Simulation summary

Q: What does r2SCAN with spin–orbit coupling give for holes in the valence band of hydrophilite (calcium chloride)?
A: The Seebeck coefficient at 300 K (doping 1e+18 per cm³) is 731 μV/K, the Seebeck coefficient at 300 K (doping 1e+19 per cm³) is 533 μV/K, the Seebeck coefficient at 300 K (doping 1e+20 per cm³) is 341 μV/K and the Seebeck coefficient at 300 K (doping 1e+21 per cm³) is 174 μV/K.

Q: What does r2SCAN with spin–orbit coupling give for n-type conduction in La4O12Ti3 [R-3]?
A: The Seebeck coefficient at 300 K (doping 1e+18 per cm³) is -791 μV/K, the Seebeck coefficient at 300 K (doping 1e+19 per cm³) is -593 μV/K, the Seebeck coefficient at 300 K (doping 1e+20 per cm³) is -397 μV/K and the Seebeck coefficient at 300 K (doping 1e+21 per cm³) is -209 μV/K.

Q: What does r2SCAN with spin–orbit coupling give for holes in the valence band of S2Sb2Se [R-3m] (remark: The undoped crystal's own electrons and holes change the coefficient by 10 μV/K or more up to 10¹⁸ per cm³ at 600 K and up to 10¹⁹ at 900 K, and the second set's often at heavier doping and lower temperature too. Those values, of which some even have their sign reversed, hang on the gap, and on giving electrons and holes the same relaxation time. r2SCAN usually makes a gap too narrow. HSE06 gives these bands a gap of 0.76 eV)?
A: The Seebeck coefficient at 300 K (doping 1e+18 per cm³) is 599 μV/K, the Seebeck coefficient at 300 K (doping 1e+19 per cm³) is 402 μV/K, the Seebeck coefficient at 300 K (doping 1e+20 per cm³) is 215 μV/K and the Seebeck coefficient at 300 K (doping 1e+21 per cm³) is 75 μV/K.

Task: estimate the HSE06 with spin–orbit coupling result for n-type conduction in Ag2BaS2Se2Si [C2].
Answer: Seebeck coefficient at 300 K (doping 1e+18 per cm³) -320 μV/K, Seebeck coefficient at 300 K (doping 1e+19 per cm³) -142 μV/K and Seebeck coefficient at 300 K (doping 1e+20 per cm³) -51 μV/K